Simulation summary

[DFT-r2SCAN] Ca₈AgN₄ [I4/m]: bulk modulus under hydrostatic loading = 49.0 GPa
[DFT-r2SCAN] YbPd₂Si₂ [I4/mmm]: bulk modulus under hydrostatic loading = 125 GPa
[DFT-r2SCAN] HfVAs [Pnma]: bulk modulus under hydrostatic loading = 137 GPa
[DFT-r2SCAN] Ti6Cr7 [R-3m]: bulk modulus under hydrostatic loading = 173 GPa